First-principles data

compound; space group; functional; calculated band gap [eV]
CsK2Np3S8; Pc; r²SCAN+rVV10; 0.54